Calculated properties

Compound & Space group & Theory & Silver phonon band centre [1/cm] & Calcium phonon band centre [1/cm] & Yttrium phonon band centre [1/cm] & Selenium phonon band centre [1/cm] \\
\hline
Ca2YAgSe4 & #10 & r2SCAN+rVV10 & 43 & 178 & 134 & 130 \\